Calculated properties

crystal & symmetry & functional & volume [Å³ per atom] \\
\hline
AlBP2 & P-4m2 & GGA-PBEsol & 15.7 \\